DFT results

At the PBEsol level, ordered Ta0.5Nb0.5Al3 [#65] shows a θD^el of 573.8 K.
At the HSE06 level, BaZn2Sn2O7 [I4/mmm] shows a calculated band gap of 2.84 eV.